DFT results

Compound & Space group & Case & Method & Result & experiment \\
\hline
tetragonal TiV2W & P4/mmm & - & r2SCAN & ε″ (interband, 0.5 eV) 70; ε″ (interband, 0.75 eV) 51; ε″ (interband, 1 eV) 36; ε″ (interband, 1.25 eV) 23; ε″ (interband, 1.5 eV) 21; ε″ (interband, 2 eV) 20 & - \\
GeWO4 & Cmmm & - & r2SCAN+U & formation energy per atom -1.9 eV atom⁻¹ & - \\
ZnGaON & Pmc21 & - & r2SCAN & effective e33 along the optimum direction 0.64 C m⁻²; longitudinal piezoelectric d constant maximised over direction 3.9 pC/N; maximum piezoelectric strain constant in shear 6.4 pC/N; absolute value of the hydrostatic piezoelectric charge coefficient 1.2 pC/N; highest longitudinal piezoelectric coefficient g 36.8 mV m/N; maximum k_t² 1.4 % & - \\
hexagonal LaTlSeTe & P-6m2 & -1.6% equibiaxial strain in (0001) & PBEsol & strain energy 3.218 meV per atom; average of the two in-plane principal stresses (tension taken as positive) -0.937 GPa & - \\
Fe2RuI8 & C2/m & - & HSE06 & calculated minimum direct energy gap 1.44 eV & - \\
rhombohedral Ge3As2Se6 & R-3m & - & r2SCAN+D4 & formation energy per atom -0.1 eV atom⁻¹ & - \\
tetragonal SrAuCuSi2 & I-4m2 & - & HSE06 & elastic constant C33 166.1 GPa; elastic constant C44 61.84 GPa; Poisson's ratio (Voigt–Reuss–Hill average) 0.257; longitudinal sound velocity vl (polycrystalline) 4.728 km/s; speed of sound (shear waves, polycrystal) 2.703 km/s; ΘD (elastic) 337.0 K & - \\
monoclinic Sc3CSe2 & C2/m & - & r2SCAN & mean Bader basin volume V_Bader of Sc 10.6 Å^3; mean Bader basin volume V_Bader of C 19.7 Å^3; mean Bader basin volume V_Bader of Se 27.4 Å^3 & - \\
SrIr5Zn7 & Imm2 & - & r2SCAN & EFG tensor eigenvalue Vzz for Sr 3.14 ×10²¹ V/m²; asymmetry parameter of the electric field gradient at Sr 0.24; magnitude of the Sr quadrupole coupling constant 23.2 MHz; frequency of the uppermost Sr NQR line 3.84 MHz & - \\
orthorhombic Hf3PtN(023) slab & Cmcm & - & r2SCAN & surface energy 2.2 J/m² & - \\
rhombohedral KVN2 & R3 & - & r2SCAN & incompressibility 46 GPa & - \\
monoclinic S & C2/c & external pressure of 4 GPa & r2SCAN+D3(BJ) & calculated Eg 2.1 eV & S (native sulfur, Fddd) at ambient pressure: band gap = 2.6 eV (approximate) \\